crystal	space group	system	method	migration barrier for 3D diffusion [eV]
scandium oxide	Ia3̄	hafnium hopping between interstitial positions, bixbyite, 2+ charge state, unpaired electrons: 2	DFT-r2SCAN	2.31